Simulation summary

[PET-OMAD-S (machine-learned potential)] tetragonal In in I4/mmm, no. 139 (remark: doubtful): unit cell volume (2 atoms) = 51.19 Å³
[HSEsol] trigonal VSc3C2P2 in P-3m1, no. 164: unit cell volume = 220.7 Å³, number of atoms in the cell = 16, volume per atom = 13.79 Å³
[GGA-PBEsol] rhombohedral MoTi in R-3m, no. 166: unit cell volume (hexagonal axes, 6 atoms) = 94.34 Å³
[r²SCAN+rVV10] tetragonal BeSrI4 in I4_1/a, no. 88: unit cell volume (24 atoms) = 846.2 Å³